Calculated properties

- RbCuPuS3 (Cmcm): r²SCAN+rVV10 300 K effective density of valence-band states N$_{V}$ 9.6e+19 cm⁻³, ΔE to next VB (same spin) 0.19 eV, absolute VBM↑–VBM↓ separation 0.44 eV